DFT results

Within r2SCAN+U, NaV2F6 (space group Pmn21) is found to have a largest site-resolved magnetic moment of 2.11 μ_B, a spontaneous magnetization of 0.51 T and a min(E_non-FM) − E_FM of 7.7 meV per magnetic atom.